Simulation summary

r²SCAN predicts that an interstitial helium atom (Heᵢ) in Sn₂GaPd₉ [I4mm] has a change in cell volume induced by one extra helium atom of 12.9 Å^3 and a change in total magnetic moment of the cell on adding one He atom of 0.00 Bohr magnetons.